First-principles data

We ran r2SCAN on Mg14ZnAl in Amm2, No. 38 and found that its stiffness coefficient c44 is 22.9 GPa, its stiffness coefficient c55 is 19.8 GPa and its stiffness coefficient c66 is 21.6 GPa.

We ran r2SCAN on La2AgAu6 in P-3m1 and found that its density of states at the Fermi level is 0.43 per eV per atom.